DFT results

Task: estimate the r2SCAN+U result for Mo2InScO8 [P-3m1, #164].
Answer: energy above the convex hull 150 meV/atom and ρ 3.73 g/cm^3

Task: estimate the r²SCAN result for Cu2Ba4O7 [P2_1/c, #14].
Answer: energy above the convex hull 0.0 meV/atom, atomization energy per atom 4.87 eV atom⁻¹ and ρ 6.28 g/cm^3